{"formula": "In2AlCrO6", "sg": "R3", "xc": "r2SCAN+U", "bulk modulus K [GPa]": 194}